Computed values

Formula  Symmetry  System  Functional  Median free path ℓ of the phonons that carry heat [nm]  Median vg of heat-carrying phonons [km s⁻¹]  Median heat-carrier lifetime [ps]
iridium sulfide Ir2S3  Pbcn  temperature: 600 K  r²SCAN  54  2.9  20